Simulation summary

| Crystal | Symmetry | Functional | Remark | Result |
|---|---|---|---|---|
| Ru6GeSi | P4/mmm | PBE | another spin order may be lower | magnetic moment per formula unit 1.20 μB |
| cubic perovskite sodium magnesium hydride | - | r2SCAN | - | total magnetic moment per formula unit 0.00 μB |